| Crystal | Method | Remark | Allen-Feldman thermal conductivity at room temperature [W/m-K] | Thermal diffusivity α at room temperature [mm²/s] |
|---|---|---|---|---|
| amorphous Si70Al22Zr8 oxynitride with 44% N | r2SCAN+rVV10 | a learned potential made the glass; this method failed its lab check; its conductivities tend to be low | 1.12 | 0.535 |